When BaCd₁₁ (space group I4₁/amd, tetragonal) is calculated with r²SCAN, the states at the Fermi level is 0.20 per eV per atom.
We ran r²SCAN on Ca₃Ge₂N₂ (space group P2₁/m, monoclinic) and found that its states at the Fermi level is 0.13 per eV per atom.
When Ca₃Pd₇Al₂ (space group R3̄m, rhombohedral) is calculated with r²SCAN, the states at the Fermi level is 0.35 per eV per atom.
When Mg8InBi6 (space group R-3) is calculated with r²SCAN+rVV10, the states at the Fermi level is 0.28 per eV per atom.
When Y₂RuZn₆ (space group P3̄m1, trigonal) is calculated with r²SCAN, the states at the Fermi level is 0.54 per eV per atom.
When TiTa (space group P4/nmm) is calculated with r²SCAN, the states at the Fermi level is 1.25 per eV per atom.
When MgPd₆Ag₃ (space group P2₁/m, monoclinic) is calculated with r²SCAN, the states at the Fermi level is 0.49 per eV per atom.
When Sr₂AuSn₃ (space group Cm, monoclinic) is calculated with r²SCAN, the states at the Fermi level is 0.51 per eV per atom.
We ran r²SCAN on ScMgPdIn (space group F4̄3m, cubic) and found that its states at the Fermi level is 0.54 per eV per atom.
When Ta₄MoS₁₀ (space group Cm, monoclinic) is calculated with r²SCAN+rVV10, the states at the Fermi level is 0.23 per eV per atom.
When AgTeSe₂ (space group I4mm, tetragonal) is calculated with r²SCAN, the states at the Fermi level is 0.30 per eV per atom.
When Cu2Ag3Zn7 (space group P2/m) is calculated with r²SCAN, the states at the Fermi level is 0.21 per eV per atom.
When V₆PtSn (space group Pm3̄, cubic) is calculated with r²SCAN, the states at the Fermi level is 1.03 per eV per atom.
When YbMg2Sb2 (space group P-3m1) is calculated with r²SCAN+rVV10, the states at the Fermi level is 0.17 per eV per atom.
We ran r²SCAN on Y₅PtIn₂ (space group Pbam, orthorhombic) and found that its states at the Fermi level is 0.75 per eV per atom.
We ran r²SCAN on Au₆InO₈Cl (space group Fm3̄m, cubic) and found that its states at the Fermi level is 0.43 per eV per atom.
We ran r²SCAN on Zr₂TiRh₅ (space group Pbam, orthorhombic) and found that its states at the Fermi level is 0.45 per eV per atom.
We ran r²SCAN+U on CsHg2Np3Cl12 (space group C2/m) and found that its states at the Fermi level is 0.11 per eV per atom.
When LaYSi (space group I4/mmm) is calculated with r²SCAN, the states at the Fermi level is 0.64 per eV per atom.
We ran r²SCAN on Pd₃Ag₆Au₂ (space group P1̄, triclinic) and found that its states at the Fermi level is 0.26 per eV per atom.
We ran r²SCAN on SrAgAuZn (space group R3m) and found that its states at the Fermi level is 0.39 per eV per atom.
We ran r²SCAN on Sr₂Pt₃CuSi₄ (space group P4̄m2, tetragonal) and found that its states at the Fermi level is 0.41 per eV per atom.
We ran r²SCAN+rVV10 on Na₂HfSnTe₄ (space group P2/m, monoclinic) and found that its states at the Fermi level is 0.040 per eV per atom.
We ran r²SCAN on MnCo₂Pt₈ (space group C2/m, monoclinic) and found that its states at the Fermi level is 0.70 per eV per atom.
We ran r²SCAN on W₂MnFe₃ (space group P6₃/mmc, hexagonal) and found that its states at the Fermi level is 0.76 per eV per atom.
When Ce₂YNi₂Si₂ (space group R3̄m, rhombohedral) is calculated with r²SCAN, the states at the Fermi level is 0.72 per eV per atom.
When Sr₂GaSnP (space group P2₁/m, monoclinic) is calculated with r²SCAN+rVV10, the states at the Fermi level is 0.030 per eV per atom.
When YAu₈Ga₂ (space group C2/m, monoclinic) is calculated with r²SCAN, the states at the Fermi level is 0.27 per eV per atom.
We ran r²SCAN on Zn₅GaAl₆ (space group P2/m, monoclinic) and found that its states at the Fermi level is 0.30 per eV per atom.
We ran r²SCAN on Zr₂In₉ (space group P3̄m1, trigonal) and found that its states at the Fermi level is 0.48 per eV per atom.
We ran r²SCAN on HfTi₄Os (space group C2/m, monoclinic) and found that its states at the Fermi level is 0.78 per eV per atom.
We ran r²SCAN on Ca₂CoGe₂ (space group C2/m, monoclinic) and found that its states at the Fermi level is 0.34 per eV per atom.